First-principles data

Task: estimate the PBEsol result for AgAuGa2Se4 (space group I-4, no. 82).
Answer: unit cell volume (16 atoms) 391.1 Å³ and volume per atom 24.44 Å³